DFT results

We ran r2SCAN+rVV10 on Bi2CuS3 (space group P-1) and found that its electron effective mass m* is 0.65 m_0.